{"compound": "Cu2HgSnSe4", "space_group": "Pmn21", "method": "r2SCAN + spin-orbit coupling", "remark": "The undoped crystal's own electrons and holes change the coefficient by 10 μV/K or more up to 10¹⁹ per cm³ at 300 K, up to 10²⁰ at 600 K and up to 10²⁰ at 900 K, and the second set's often at heavier doping and lower temperature too. Those values, of which some even have their sign reversed, hang on the gap, and on giving electrons and holes the same relaxation time. r2SCAN can close a real gap", "number density of carriers of each sign without doping at 300 K [per cm³]": 3e+18, "number density of carriers of each sign without doping at 600 K [per cm³]": 1.1e+19, "number density of carriers of each sign without doping at 900 K [per cm³]": 2.5e+19}
{"compound": "Y₃Ag₃TiSe₈", "space_group": "R-3m", "method": "r2SCAN+rVV10", "formation energy relative to the convex hull [meV atom⁻¹]": 77, "cohesion energy [eV/atom]": 4.60, "mass per unit volume [g cm⁻³]": 5.73}
{"compound": "L21 TiCu₂Al", "system": "gallium substitutional on titanium (Ga_Ti), with 12.5% gallium", "method": "DFT-r2SCAN", "lattice parameter a [Å]": 5.981, "doped-site bond distance d_avg, averaged over the 8 nearest neighbours [Å]": 2.525, "relative change in volume per atom [%]": 0.040}
{"compound": "Y5Ir2O12", "space_group": "C2/m", "system": "Ir and Y on each other's sites, charge: 0", "method": "DFT-r2SCAN", "E_f (close antisite pair) [eV]": 2.73}
{"compound": "WMo₂STe₃Se₂", "space_group": "Cm", "system": "biaxial ε∥ = +1.5%, (001) plane", "method": "r2SCAN+rVV10", "mean atomic volume [Å3/atom]": 23.7}
{"compound": "CoS₂", "space_group": "Pnnm", "method": "DFT-r2SCAN", "imaginary part of the interband dielectric function at 3 eV": 12, "imaginary part of the interband dielectric function at 5 eV": 6.0}
{"compound": "C₈H₅FeNO₂S", "space_group": "P-1", "method": "r2SCAN+rVV10", "nitrogen electric field gradient (Vzz) [×10²¹ V/m²]": -6.65, "nitrogen electric field gradient (EFG) asymmetry parameter": 0.40, "magnitude of the N quadrupole coupling constant [MHz]": 3.29, "highest N NQR frequency [MHz]": 2.80, "iron electric field gradient (Vzz) [×10²¹ V/m²]": 8.72, "iron electric field gradient (EFG) asymmetry parameter": 0.39}
{"compound": "LiNaMoS₄", "space_group": "I-4", "method": "DFT-r2SCAN", "remark": "without LO-TO splitting", "maximum zone-center phonon frequency (no LO-TO splitting) [cm-1]": 476}
{"compound": "Nb4Au", "space_group": "Fmmm", "system": "+2.4% uniaxial strain along [001]", "method": "DFT-r2SCAN", "mean atomic volume [Å3/atom]": 17.9}
{"compound": "Ba₂ZnO₂F₂", "space_group": "I4/mmm", "method": "DFT-r2SCAN", "remark": "has imaginary modes; without LO-TO splitting", "maximum zone-center phonon frequency (no LO-TO splitting) [cm-1]": 501}
{"compound": "Ba₄Zn", "space_group": "I4/m", "method": "DFT-PBEsol", "remark": "without LO-TO splitting", "maximum zone-center phonon frequency (no LO-TO splitting) [cm-1]": 100}
{"compound": "LaPt₂Ga₂", "space_group": "P4/nmm", "method": "DFT-r2SCAN", "remark": "elastically unstable", "elastic tensor component C11 [GPa]": 156, "elastic tensor component C12 [GPa]": 88.1, "elastic tensor component C13 [GPa]": 127, "elastic tensor component C33 [GPa]": 157, "elastic tensor component C44 [GPa]": 36.9, "elastic tensor component C66 [GPa]": -19.5}
{"compound": "SiB₄Se₄", "space_group": "I-4", "method": "HSEsol", "mean atomic volume [Å3/atom]": 15.0}
{"compound": "HfZr₂Co₂", "space_group": "P4/mbm", "method": "DFT-r2SCAN", "unscreened free-electron (Drude) plasma energy [eV]": 2.70, "lowest bare plasma energy over all polarisations [eV]": 2.11, "lowest volume plasmon energy Ep [eV]": 17.19, "plasmonic quality factor −ε1/ε2 at 633 nm": 0.07, "solar absorptance at zero transmittance [%]": 38, "T_lum (film thickness 10 nm) [%]": 19}
{"compound": "luzonite-type In₀.₇₅Ga₀.₂₅As", "space_group": "P-43m", "method": "HSE06 + spin-orbit coupling", "intrinsic conductivity normalised by the relaxation time τ at 300 K [×10¹⁸ per Ω m s]": 0.00012, "intrinsic conductivity normalised by the relaxation time τ at 600 K [×10¹⁸ per Ω m s]": 0.032, "intrinsic conductivity normalised by the relaxation time τ at 900 K [×10¹⁸ per Ω m s]": 0.25}
{"compound": "Ti₇SnO₁₆", "space_group": "P1", "system": "start: r²SCAN", "method": "GW (G₀W₀@r2SCAN)", "theoretical Eg [eV]": 4.21}
{"compound": "Al₀.₁₂₅Ga₀.₈₇₅As–GaAs₀.₃₇₅P₀.₆₂₅ heterointerface, (001) orientation, at the in-plane lattice constant of GaAs", "method": "HSE06 + spin-orbit coupling", "electron barrier from Al₀.₁₂₅Ga₀.₈₇₅As into GaAs₀.₃₇₅P₀.₆₂₅ [eV]": 0.150, "hole barrier from Al₀.₁₂₅Ga₀.₈₇₅As into GaAs₀.₃₇₅P₀.₆₂₅ [eV]": 0.0921, "theoretical band gap of Al₀.₁₂₅Ga₀.₈₇₅As [eV]": 1.44, "theoretical band gap of GaAs₀.₃₇₅P₀.₆₂₅ [eV]": 1.68}
{"compound": "HoCrTeO₆", "space_group": "P-31c", "method": "r2SCAN+U", "remark": "without LO-TO splitting", "maximum zone-center phonon frequency (no LO-TO splitting) [cm-1]": 747}
{"compound": "NiSn(BO₃)₂", "space_group": "R-3", "method": "r2SCAN+U", "mean atomic volume [Å3/atom]": 9.5}
{"compound": "BiAl₀.₅Sc₀.₅O₃–Ba₀.₅Ca₀.₅Hf₀.₂₅Ti₀.₇₅O₃ heterointerface, (001) orientation, at the in-plane lattice constant of BiAl₀.₅Sc₀.₅O₃", "method": "a dielectric-dependent hybrid + spin-orbit coupling", "remark": "this method failed a lab check: barrier for electrons", "electron barrier from BiAl₀.₅Sc₀.₅O₃ into Ba₀.₅Ca₀.₅Hf₀.₂₅Ti₀.₇₅O₃ [eV]": -0.801}
{"compound": "pyrargyrite (Ag3SbS3)", "space_group": "R3c", "system": "electrons", "method": "r2SCAN + spin-orbit coupling", "remark": "The undoped crystal's own electrons and holes change the coefficient by 10 μV/K or more up to 10¹⁸ per cm³ at 900 K, and the second set's often at heavier doping and lower temperature too. Those values hang on the gap, and on giving electrons and holes the same relaxation time. r2SCAN usually makes a gap too narrow. HSE06 gives these bands a gap of 1.64 eV", "maximum power factor divided by relaxation time at 300 K with a Seebeck coefficient magnitude of at least 100 μV/K [×10¹⁰ W/(m K² s)]": 11}
{"compound": "Rh₃PtSi₂", "space_group": "Pmc2₁", "method": "DFT-r2SCAN", "theoretical band gap including spin-orbit coupling [eV]": 0.00}
{"compound": "LiPa3O8", "space_group": "Pm-3m", "method": "DFT-HSE06", "formation energy [eV/atom]": -3.60}
{"compound": "La₄AsPTe₂", "space_group": "P2/m", "method": "r2SCAN+rVV10", "remark": "metallic, and in good metals electrons carry most of the heat", "Pugh ratio (K/G)": 1.80, "longitudinal speed of sound [km s⁻¹]": 4.37, "transverse wave speed cT [km s⁻¹]": 2.47, "mean sound velocity vm [km s⁻¹]": 2.75, "Debye temperature (ΘD) [K]": 260, "minimum lattice thermal conductivity [W/m·K]": 0.52}